Simulation summary

orthorhombic RuTaSi in Pnma by r2SCAN meta-GGA → reflectance at 450 nm 52 %, reflectance at 550 nm 53 %, reflectance at 633 nm 53 %, reflectance at 650 nm 53 %
rhombohedral Ga3In5P8 in R3m by r2SCAN meta-GGA → softest optical mode frequency at q = 0 (negative if unstable) 30.86 cm^-1, average lattice thermal conductivity at 300 K 28.83 W/(m·K), κL perpendicular to c at 300 K 31.54 W/(m·K), phonon thermal conductivity along the c-axis at 300 K 23.41 W/(m·K), average lattice thermal conductivity of the isotopically pure crystal at 300 K 29.25 W/(m·K)
rosiaite-type CaSb2O6, vacant oxygen site (Va_O) by r²SCAN with HSE06 band edges → luminescence band width at 300 K for capture of an electron by the defect with charge +2 0.69 eV
Be2Sn2AsP3 in C2, (11-1) surface, ending in P over Sn, from the bulk band edges by HSE06 hybrid DFT → surface electron affinity 4.04 eV
I-42d CdSiAs2(110) on I-42d MgGeP2(110) by r²SCAN+rVV10 (remark: not checked against measurements) → valence band offset of CdSiAs2 with respect to MgGeP2 0.54 eV, conduction band offset of CdSiAs2 with respect to MgGeP2 -0.03 eV
trigonal NbSn2TiSe8 in P3m1, (0001) in-plane biaxial strain of -1% by r²SCAN+rVV10 → volume 23.9 Å³/atom
Mg9Si5 in P63/m, Sb substituting for Mg (11-fold site), 1 in 18 by r2SCAN meta-GGA → substitutional energy 1.57 eV
monoclinic PaCaK2Se4 in P2/m by r²SCAN+rVV10 → volume 29.7 Å³/atom
monoclinic HfCoCl6 in C2/c by r²SCAN+U+rVV10 → first-neighbor distance r(Co–Cl) 2.45 Å, first-neighbor distance r(Hf–Cl) 2.45 Å
tetragonal BiYCeO2 in I4mm by r2SCAN meta-GGA → average imaginary part of the interband relative permittivity (800–2500 nm) 9.5
tetragonal Cu2CaSrF8 in I-4 by r²SCAN+U → E above hull 75 meV atom⁻¹, crystallographic density Dx 4.15 g/cm3
rhombohedral AmRbTe2 in R-3m by r²SCAN+rVV10 → first-neighbor distance r(Am–Te) 3.16 Å, first-neighbor distance r(Rb–Te) 3.64 Å
ZrTiF6 in R-3m by r²SCAN+U → phonon cutoff frequency 631 cm^-1, highest LO phonon frequency at Γ 631 cm^-1, mean phonon frequency 260 cm^-1, ΘD from the first moment of the phonon DOS 498 K, widest gap in the phonon density of states 96 cm^-1, zero-point energy correction 48.3 meV atom⁻¹
monoclinic AgPSe3 in C2/m by r²SCAN+rVV10 and r²SCAN → Fröhlich α (electrons) 0.523, conduction-band polaron binding energy 9.6 meV, polaron-renormalized electron effective mass 0.63 m_e, dimensionless Fröhlich hole–phonon coupling constant 0.559, binding energy of the hole polaron 10 meV, hole-polaron mass m_pol 0.74 m_e
cubic InNb6Ta in Pm-3 by r2SCAN meta-GGA → ħω_p (intraband, unscreened) 3.06 eV, lowest plasmon energy 20.10 eV, plasmonic figure of merit −ε′/ε″ at 633 nm 0.19, fraction of incident sunlight absorbed by an opaque specimen 34 %, visible light transmittance of a 10 nm film 17 %, average imaginary part of the interband relative permittivity (800–2500 nm) 72
orthorhombic Ga2BiSbO8 in Cmmm by r²SCAN shifted to the HSE06 gap → a-axis refractive index at 589 nm 2.37, nb(589 nm) 2.20, index of refraction for c-polarized light (589 nm) 2.21
Ge/Si(110) heterojunction with O incorporated interstitially at the interface, at a coverage of 1.59 × 10¹⁴ atoms cm⁻² by HSE06 hybrid DFT → energy of an interstitial in bulk Si relative to the main interface site 0.03 eV, energy change on moving from the main interface site to an interstitial site in the interface 0.00 eV, energy of an interstitial in bulk Ge relative to the main interface site 1.60 eV
BiSc(PO4)2 in I-4m2, temperature: 300, grain: 20, mass of: Sc, mass: 88.9 by Boltzmann equation in r²SCAN, with Sc's mass set to 88.9 → average lattice thermal conductivity at 300 K for a grain size of 20 nm (BTE, r2SCAN, atomic mass of one element modified) 2.03 W/(m·K)
monoclinic Zn2Na2TeO6 in C2/m by HSE06 hybrid DFT → computed direct band gap 4.01 eV, computed Eg^SOC 3.89 eV, computed minimum direct band gap with spin-orbit coupling 4.01 eV
monoclinic PdFeTe4 in P2/m by r²SCAN+rVV10 → C11 55.0 GPa, C12 33.0 GPa, C13 32.0 GPa, C22 102 GPa, C23 34.6 GPa, C33 106 GPa
monoclinic Mg3SeTe2 in Cc by HSE06 hybrid DFT → computed width of the largest electronic gap close to EF 3.153 eV, computed energy separation between the highest filled and lowest empty states 3.153 eV
monoclinic U2CsS4 in P2/m by r²SCAN+rVV10 → atomisation energy per atom 5.37 eV/atom, crystallographic density Dx 5.22 g/cm3, DFT+SOC formation energy -1.778 eV/atom
VNiPt2 in Pmmn by r2SCAN meta-GGA → hyperbolic bandwidth 0.00 eV, average imaginary part of the interband relative permittivity (800–2500 nm) 52
triclinic VNpLiO6 in P-1 by r²SCAN shifted to the HSE06 gap → 589 nm refractive index along an indicatrix axis inclined at 16° to b 1.93, n(589 nm) at 26° from the a axis 1.95, 589 nm refractive index for polarization 24° off the c-axis 1.99
Ni0.938Ge0.062O in Fm-3m, random alloy by r²SCAN+U → site-averaged size of the atomic-sphere spin moment on nickel 1.65 Bohr magnetons
tetragonal Rh6CrW in P4/mmm by r2SCAN meta-GGA → optical absorption per unit volume of a small spherical particle in water between 400 and 700 nm 7.0 μm²/μm³, optical absorption per unit volume of a small spherical particle in water between 700 and 1350 nm 2.8 μm²/μm³
triclinic W2ZnCuO8 in P1 by r²SCAN+U → formation energy per atom -1.91 eV/atom
tetragonal AuCuBa2O4 in P4/mmm, (100) in-plane biaxial strain of -3% by DFT (PBEsol) → magnetization M 0.04 μ_B/atom
Pnma SrHfO3(010) on Pnma CaZrO3(010) by r²SCAN+rVV10 → interface separation energy 3.09 J/m², shortest interfacial contact distance 2.07 Å, interfacial dipole shift 1.37 eV
orthorhombic LuS2H in Cmc21 by r²SCAN+rVV10 shifted to the HSE06 gap → energy at which direct absorption first reaches 1 per micrometre 3.72 eV, computed energy difference ΔE (absorption onset minus band gap) 0.69 eV, energy at which direct absorption first reaches 10 per micrometre 4.11 eV, coefficient of direct absorption for 589 nm light 0.00 per μm, ideal solar conversion efficiency of a 0.5 micron thick PV cell without phonon-assisted absorption 0.4 %
CaNiRhO4 in C2/c by r²SCAN+U → Ca 3d partial density of states at the Fermi level per eV per Ca atom 0.019, Ni 3d partial density of states at the Fermi level per eV per Ni atom 0.062, Rh 4d partial density of states at the Fermi level per eV per Rh atom 0.45, O 2p partial density of states at the Fermi level per eV per O atom 0.10
InP(110)–YSi interface by r2SCAN meta-GGA → interfacial energy σ -0.58 J/m²